Simulation summary

Q: What does vdW-DF2 give for orthorhombic Ni₃Co₃FeMn (#66) (remark: another spin order may be lower)?
A: The total spin moment per formula unit is 12.02 μB.

Task: estimate the DFT (r2SCAN) result for RbAlO2 (I-42d).
Answer: total spin moment per formula unit 0.00 μB

Q: What does DFT (r2SCAN) give for Li3Np3RuS8 (R-3m)?
A: The total spin moment per formula unit is 10.00 μB.

Q: What does r2SCAN+U give for Sr2MnPoO6 (P21/c)?
A: The total spin moment per formula unit is 0.00 μB.

Q: What does DFT (r2SCAN) give for Sc3Ir2 (I4/mcm)?
A: The total spin moment per formula unit is 0.00 μB.

Task: estimate the DFT (PBEsol) result for tetragonal SnPbAu₆ (#129).
Answer: total spin moment per formula unit 0.00 μB

Task: estimate the rev-vdW-DF2 result for VBr3 (R-3) (remark: other calculations of this phase find no net moment).
Answer: total spin moment per formula unit 2.0 μB

Q: What does DFT (r2SCAN) give for PbHgF4 (P4/mmm)?
A: The total spin moment per formula unit is 0.00 μB.

Task: estimate the r2SCAN+U result for orthorhombic FeBa₆O₇ (#71).
Answer: total spin moment per formula unit 0.00 μB

Q: What does vdW-DF-cx give for C15 Zn₂Hf?
A: The total spin moment per formula unit is 0.65 μB.

Task: estimate the r2SCAN+rVV10 result for orthorhombic Cd₃SeS₂ (#43).
Answer: total spin moment per formula unit 0.00 μB

Q: What does DFT (r2SCAN) give for orthorhombic Mn₂Cu₃Sr₄O₄Se₄ (#72)?
A: The total spin moment per formula unit is 0.00 μB.

Task: estimate the DFT (r2SCAN) result for monoclinic Nb₃La₁₂IO₂₈ (#6).
Answer: total spin moment per formula unit 0.00 μB

Task: estimate the DFT (r2SCAN) result for monoclinic Pd₃NiCo₂Fe₆ (#12) (remark: doubtful: it relaxed to a cell whose proportions differ from the given one's by over 8%; another spin order may be lower).
Answer: total spin moment per formula unit 23.60 μB

Task: estimate the r2SCAN+U result for Fe2Si4O11 (P-1).
Answer: total spin moment per formula unit 0.00 μB

Q: What does DFT (PBE) give for orthorhombic RhMnSi (#62)?
A: The total spin moment per formula unit is 3.47 μB.

Task: estimate the PBE0 result for monoclinic Ag₈PtB₇C₃₂N₃₂ (#8).
Answer: total spin moment per formula unit 1.00 μB

Task: estimate the DFT (LDA) result for tetragonal Cr₂As (#129) (remark: doubtful; other calculations of this phase find no net moment).
Answer: total spin moment per formula unit 0.63 μB

Task: estimate the DFT (r2SCAN) result for orthorhombic NbSr₃N₃ (#63).
Answer: total spin moment per formula unit 0.00 μB

Task: estimate the DFT (r2SCAN) result for orthorhombic Al₂NiHo (#63) (remark: 4f moments left out).
Answer: total spin moment per formula unit 0.00 μB

Q: What does rVV10 give for monoclinic V₂SnPtSe₈ (#12) (remark: another spin order may be lower)?
A: The total spin moment per formula unit is 2.28 μB.

Q: What does r2SCAN+U give for Th2V2O9 (Cmce)?
A: The total spin moment per formula unit is 0.00 μB.

Q: What does DFT (r2SCAN) give for tetragonal Al₄ZnCo₂W (#139)?
A: The total spin moment per formula unit is 0.00 μB.

Q: What does DFT (r2SCAN) give for rhombohedral InZn₃Cu₃ (#166)?
A: The total spin moment per formula unit is 0.00 μB.